Q: What does optB88-vdW give for Ru7Co (Fm-3m) (-0.8% biaxial strain in the (001) plane)?
A: The D(E) averaged from about 0.2 eV below to about 0.2 eV above E_F is 1.047 states/eV per atom.

Task: estimate the LDA+SOC result for Hf1 N2 Nb1 (P63/mmc, No. 194) (remark: doubtful).
Answer: D(E) averaged from about 0.2 eV below to about 0.2 eV above E_F 0.474 states/eV per atom

Q: What does DFT (r2SCAN) give for Pd3 Ru1 Sc4 (P4/mmm, No. 123)?
A: The D(E) averaged from about 0.2 eV below to about 0.2 eV above E_F is 0.514 states/eV per atom.

Task: estimate the revTPSS result for SrMg4Ge3 (P4/mmm).
Answer: D(E) averaged from about 0.2 eV below to about 0.2 eV above E_F 0.195 states/eV per atom

Q: What does hybrid DFT (HSE06) give for Mo5 Zr1 (Cmmm, No. 65)?
A: The D(E) averaged from about 0.2 eV below to about 0.2 eV above E_F is 0.372 states/eV per atom, the Voigt–Reuss–Hill shear modulus is 105.6 GPa, the isotropic Young's modulus in the Voigt–Reuss–Hill (VRH) scheme is 276.3 GPa, the Poisson's ratio (Hill) is 0.309, the longitudinal wave velocity of the polycrystalline aggregate is 6.256 km/s and the transverse wave speed c_T in a polycrystalline solid is 3.291 km/s.

Q: What does SCAN+rVV10 give for SnMoS4 (Cm) (on the lattice of SnMoSe4)?
A: The D(E) averaged from about 0.2 eV below to about 0.2 eV above E_F is 0.302 states/eV per atom.

Q: What does DFT (r2SCAN) give for ordered Nb2W2.5Mo0.5 (P4/mmm, No. 123)?
A: The D(E) averaged from about 0.2 eV below to about 0.2 eV above E_F is 0.488 states/eV per atom.

Task: estimate the DFT (r2SCAN) result for Ag5InSb (P4/mmm).
Answer: D(E) averaged from about 0.2 eV below to about 0.2 eV above E_F 0.313 states/eV per atom